DFT results

With hybrid DFT (HSE06), we obtain for an ultrathin sheet of WTe₂ (tungsten telluride) (remark: doubtful: this k-mesh is coarse for a metal) an electron work function of 4.58 eV.